Computed values

compound & symmetry & case & theory & remark & result \\
\hline
Bi2KRbS4 & C2 & - & GGA-PBEsol & - & lowest optical phonon frequency at Γ (imaginary shown as negative) 47.30 cm^-1 \\
Ag2Ga3Zn3 & C2/m & - & r²SCAN & - & resistivity–mean free path product along the worst axis 18.1 ×10⁻¹⁶ Ω m² \\
GeO & Pca21 & - & r2SCAN+rVV10 & - & hole density-of-states effective mass 1.2 m_0; VB effective density of states at 300 K 3.3e+19 cm^-3; splitting of the top two valence bands 1.06 eV \\
CaGeNi & C2/m & - & r²SCAN & - & Vzz(Ca) -1.73 ×10²¹ V/m²; asymmetry parameter η of the Ca EFG tensor 0.77; magnitude of the Ca quadrupole coupling constant 1.70 MHz; highest ν_NQR(Ca) 0.342 MHz; Vzz(Ni) -3.17 ×10²¹ V/m²; asymmetry parameter η of the Ni EFG tensor 0.58 \\
clinopyroxene ZnSiO3 & C2/c & - & r²SCAN & - & CBM shift per unit temperature at 300 K excluding lattice expansion -0.35 meV/K; zero-point shift ΔE_CBM excluding lattice expansion -194 meV; conduction band edge shift at 300 K (fixed lattice) -252 meV \\
V6MoSe11S3 & R3 & - & r2SCAN+D4 & - & crystallographic density Dx 5.38 g/cc; E_compound − E_competing phases 37 meV/atom \\
Al8Ca3La & P3m1 & - & r²SCAN & - & ħω_p 3.80 eV; root mean square (RMS) electron velocity on the Fermi surface 5.07 ×10⁵ m/s; λ × ρ0 18.5 ×10⁻¹⁶ Ω m²; minimum plasma frequency 3.80 eV; maximum plasma frequency 3.82 eV; ρλ product along the best axis 18.3 ×10⁻¹⁶ Ω m² \\
K2O12P4Pb & I-4 & - & r²SCAN & - & calculated Eg (direct) 5.98 eV; calculated fundamental gap including spin–orbit effects 4.80 eV \\
Sc8Fe2Pt & C2/m & - & r²SCAN & - & ħω_p 1.59 eV; root mean square (RMS) electron velocity on the Fermi surface 1.59 ×10⁵ m/s; λ × ρ0 33.2 ×10⁻¹⁶ Ω m²; minimum plasma frequency 1.04 eV; maximum plasma frequency 1.99 eV; ρλ product along the best axis 21.6 ×10⁻¹⁶ Ω m² \\
Ag2NaTe2Tl & P-3m1 & - & r2SCAN+rVV10 & - & electron effective mass for density of states calculations 0.14 m_0; effective conduction band density of states (300 K) 1.3e+18 cm^-3; energy separation between the two lowest conduction bands 1.19 eV; hole effective mass mh* 0.51 m_0; hole density-of-states effective mass 2.0 m_0; VB effective density of states at 300 K 7.1e+19 cm^-3 \\
Ga2SiTa5 & I4/mcm & - & r²SCAN & - & Vzz(Ga) -4.45 ×10²¹ V/m²; asymmetry parameter η of the Ga EFG tensor 0.90; magnitude of the Ga quadrupole coupling constant 18.4 MHz; highest ν_NQR(Ga) 10.4 MHz; Vzz(Si) 1.59 ×10²¹ V/m²; asymmetry parameter η of the Si EFG tensor 0.00 \\
BrIS2Sc2 & Pmm2 & 2D sheet, 2-layer slab & TASK & doubtful & VBM depth below vacuum 6.54 eV \\